Computed values

## hcp rhenium
PET-MAD-S 1.6 (machine-learned potential) results
min. optical phonon freq. at Γ (imag. as negative): 116.1 1/cm

## triclinic Cr2MnO5 in P-1
PBE+U results
maximum on-site magnetic moment: 3.36 μ_B
J_s: 1.25 T
absolute DOS spin polarization at E_F: 100 %
min(E_non-FM) − E_FM: 13 meV per magnetic atom

## tetragonal Be2NiCo2 in I4/mmm, double counting: fixed, kelvin: 600
PBEsol+DMFT at 600 K with a fixed double counting results
magnetic-ion share of the DMFT DOS at the gap edge where that share is smaller (0 if gapless or if a wide band sets the gap): 0.0 %

## tetragonal IrS2 (iridium disulphide) in P42/mnm
MS2 results
density of states within about 0.2 eV of the Fermi energy: 0.850 states/eV per atom